Ca2Pd3AuSi4 [P-4m2]
functional: DFT (r2SCAN)
unit cell volume (Z = 1): 177.2 Å³

CuHg2AlTe4 [I-42m]
functional: r2SCANh+SOC
unit cell volume: 493.5 Å³
number of formula units Z: 2

alpha-NaAlO2 [R-3m]
functional: DFT (LDA)
unit cell volume (hexagonal axes): 109.9 Å³
number of atoms in the cell: 12

Ti2Fe4AlSiH [Pmmm]
functional: DFT (PBEsol)
unit cell volume: 94.50 Å³
number of formula units Z: 1

CsRbMnHgF6 [P4/nmm]
functional: DFT (PBEsol)
unit cell volume (Z = 2): 387.2 Å³

Sr4Hf4O11 [Pmm2]
functional: SevenNet-0 (machine-learned potential)
unit cell volume (Z = 1): 277.2 Å³
volume per atom: 14.59 Å³

C14H14MnN2O5S2 [C2/c]
functional: r2SCAN+rVV10
unit cell volume (152 atoms): 1525 Å³

Cu2HgSiTe4 [Pmn21]
functional: SOGGA
unit cell volume: 431.2 Å³
number of atoms in the cell: 16
volume per atom: 26.95 Å³

CoMn [Pm-3m]
functional: DFT (PBEsol)
unit cell volume (2 atoms): 22.16 Å³

Au5Zn4Ge [P4/mmm]
functional: DFT (r2SCAN)
unit cell volume (Z = 1): 161.9 Å³

YNb2O6 [Pnma]
functional: DFT (r2SCAN)
unit cell volume (36 atoms): 439.9 Å³

double perovskite Ba2ScTaO6 [Fm-3m]
functional: PET-OMAD-S+D3(BJ) (machine-learned potential)
unit cell volume: 540.6 Å³
number of atoms in the cell: 40
volume per atom: 13.51 Å³

Hf2Zr4Pt3AuNi2Al6 [Cm]
functional: r2SCAN+rVV10
unit cell volume (36 atoms): 612.6 Å³

In3AlP4 [R3m]
functional: GFN1-xTB (tight binding)
unit cell volume (hexagonal axes, 24 atoms): 602.6 Å³

KMg4Bi3 [P4/mmm]
functional: r2SCAN+rVV10
unit cell volume (8 atoms): 251.7 Å³
volume per atom: 31.46 Å³

Y2Ge2O7 [C2/m]
functional: mBEEF
unit cell volume: 310.1 Å³
number of formula units Z: 2

SrFe2As2 [I4/mmm]
functional: BEEF-vdW
unit cell volume (Z = 2): 196.9 Å³

CoNi2Al4 [C2/m]
functional: DFT (r2SCAN)
unit cell volume: 170.2 Å³
number of atoms in the cell: 14
volume per atom: 12.16 Å³

BaCdIn [C2/m]
functional: DFT (r2SCAN)
unit cell volume (Z = 4): 390.0 Å³
volume per atom: 32.50 Å³

Ti2Ni2Zn [P4/mbm]
functional: DFT (r2SCAN)
unit cell volume (10 atoms): 135.9 Å³

Na2ZnH4 [Cmcm]
functional: DFT (r2SCAN)
unit cell volume (28 atoms): 353.9 Å³
volume per atom: 12.64 Å³

BaSr6Ir [C2/c]
functional: DFT (r2SCAN)
unit cell volume: 1644 Å³
number of atoms in the cell: 32

PdTe3 [Im-3m]
functional: r2SCAN+rVV10
unit cell volume (Z = 2): 207.0 Å³
volume per atom: 25.87 Å³

La4GeTeS2 [P2/m]
functional: r2SCAN+rVV10
unit cell volume (Z = 1): 229.9 Å³